- Ti2Tc2NiPdAl2 in P-4m2, 2 + 2 superlattice: PET-OMat-S (machine-learned potential) V/N 14.2 Å3/atom